| formula | symmetry | theory | remark | result |
|---|---|---|---|---|
| open-framework Si (Si24) | - | r²SCAN | - | unit cell volume (24 atoms) 496.8 Å³; volume per atom 20.70 Å³ |
| SrMgZnGa2 | I-4m2 | MACE-MPA-0 (machine-learned potential) | - | unit cell volume 228.2 Å³; number of formula units Z 2; volume per atom 22.82 Å³ |
| ZrTi3C4 | Pm-3m | HSE | - | unit cell volume 86.22 Å³; number of formula units Z 1 |
| Mg8In7WF40 | C2 | r²SCAN | - | unit cell volume 1471 Å³; number of formula units Z 2 |
| HfCo6Ge3Si3 | No. 187 | PET-OMat-S (machine-learned potential) | - | unit cell volume 163.2 Å³; number of formula units Z 1; volume per atom 12.56 Å³ |
| AlB2-type ZrB2 | - | r²SCAN | - | unit cell volume 30.86 Å³; number of atoms in the cell 3 |
| Cu3Se2F2 | No. 14 | r²SCAN | - | unit cell volume (Z = 2) 238.4 Å³ |
| SrAl2SnSi | No. 156 | r²SCAN | - | unit cell volume (5 atoms) 126.3 Å³; volume per atom 25.27 Å³ |
| CdB | No. 166 | GGA-PBEsol | - | unit cell volume (hexagonal axes) 158.7 Å³; number of formula units Z 6; volume per atom 13.23 Å³ |
| BeZn3Se2Te2 | No. 25 | r²SCAN | - | unit cell volume 192.7 Å³; number of formula units Z 1 |
| MgAgCu2 | No. 123 | SCAN | - | unit cell volume (Z = 1) 56.52 Å³ |
| Sr3AsClBr2 | No. 123 | GGA-PBEsol | - | unit cell volume 230.1 Å³; number of atoms in the cell 7 |
| TiMn5Ga3Sn | No. 160 | r²SCAN+rVV10 | - | unit cell volume (hexagonal axes) 451.8 Å³; number of formula units Z 3 |
| LiNiP | No. 129 | revTPSS | doubtful: the cell isn't fully relaxed | unit cell volume 76.81 Å³; number of formula units Z 2; volume per atom 12.80 Å³ |
| ScAl3N4 | No. 6 | vdW-DF2 | - | unit cell volume (8 atoms) 95.32 Å³; volume per atom 11.92 Å³ |
| Si8C5Ge3 | No. 6 | SevenNet-l3i5 (machine-learned potential) | - | unit cell volume 223.1 Å³; number of formula units Z 1 |
| Ag2ZnSnS2Te2 | No. 42 | GGA-PBEsol | - | unit cell volume 842.8 Å³; number of formula units Z 4 |
| Sn5S2Se3 | No. 139 | HSE | - | unit cell volume 523.4 Å³; number of atoms in the cell 20 |
| ScInGaNiO6 | No. 146 | GGA-PBEsol | - | unit cell volume (hexagonal axes) 319.7 Å³; number of formula units Z 3 |
| Pu3Br7Cl | No. 156 | r²SCAN+rVV10 | - | unit cell volume (Z = 1) 391.2 Å³ |
| SbSe2 | No. 12 | r²SCAN+rVV10 | - | unit cell volume 658.6 Å³; number of atoms in the cell 24 |
| Ag4Cu | Pmmm | EAM (force field) | - | unit cell volume (Z = 2) 161.2 Å³ |
| BaBi2As | No. 12 | GGA-PBEsol | - | unit cell volume 533.5 Å³; number of atoms in the cell 16 |
| KAs4N3O6 | No. 191 | r²SCAN+rVV10 | - | unit cell volume (Z = 1) 218.8 Å³ |